First-principles data

B4NbTi2 (Immm, #71); r2SCAN (remark: doubtful: two programs disagree under PBEsol); extinction coefficient at 589 nm: 2.922
CdI3 (C2); PBEsol (remark: doubtful: two programs disagree under PBEsol); extinction coefficient at 589 nm: 0.330